First-principles data

vacancy-ordered double perovskite Rb2TeCl6 (Fm-3m) by r2SCAN meta-GGA → unit cell volume (Z = 4) 1087 Å³, volume per atom 30.20 Å³
TaNbW2Co8 (P3m1) by HISS+SOC → unit cell volume 143.3 Å³, number of atoms in the cell 12